Crystal & Space group & Functional & Plasma frequency ω_p [eV] & rms electron group velocity at E_F [×10⁵ m/s] & ρλ [×10⁻¹⁶ Ω m²] & Lowest plasma frequency ω_p [eV] & Maximum plasma frequency [eV] & Product of bulk resistivity and mean free path (ρ_0λ) along the optimal axis [×10⁻¹⁶ Ω m²] \\
\hline
Al2VTa & P4/mmm & r2SCAN & 3.82 & 4.76 & 18.5 & 2.70 & 5.41 & 9.93 \\